Simulation summary

AuAg2SiSe4 (space group I-42m) by PBEsol → cell volume V (16 atoms) 385.7 Å³, volume per atom 24.10 Å³
CsKSi2 (space group #142) by r²SCAN → cell volume V 2207 Å³, number of atoms in the cell 64, volume per atom 34.48 Å³
V2N (space group #58) by r²SCAN → unit cell volume (6 atoms) 61.84 Å³, volume per atom 10.31 Å³
Hf2TiZrO8 (space group I-4) by PBEsol+U → volume of the unit cell 260.0 Å³, number of atoms in the cell 24
MgZnTe2 (space group #115) by MACE-MPA-0+D3(BJ) (machine-learned potential) → cell volume V 123.6 Å³, number of formula units Z 1
As2O3 (space group #159) by r²SCAN → volume of the unit cell (Z = 4) 308.8 Å³
AgPb (space group #221) by PBE → unit cell volume (Z = 1) 48.91 Å³
Bi12TiO20 (space group I23) by r²SCAN → cell volume (66 atoms) 1067 Å³